Computed values

| Compound | Space group | Method | Result |
|---|---|---|---|
| MoYF6 | R-3 | r²SCAN+U | modulus of rigidity 13.6 GPa; elastic modulus 23.0 GPa; lateral contraction ratio ν -0.16; mass density 3.47 g/cm³; B 3.0 GPa; universal elastic anisotropy (AU) 9.1 |
| SnNiGe2O7 | P1 | r²SCAN+U | modulus of rigidity 61 GPa; elastic modulus 155 GPa |